First-principles data

GaAl3P2As2 (space group Amm2, No. 38) | DFT (PBEsol) | unit cell volume (16 atoms) 345.3 Å³ | volume per atom 21.58 Å³
SnSi3O8 (space group P3m1, No. 156) | r²SCAN+rVV10 | unit cell volume 231.1 Å³ | number of atoms in the cell 12
CaNiMoO4(O2) (space group Pc, No. 7) | r²SCAN+U | unit cell volume (Z = 8) 842.4 Å³
BiMnO4 (space group Cmcm) | r²SCAN+U | unit cell volume 348.2 Å³ | number of atoms in the cell 24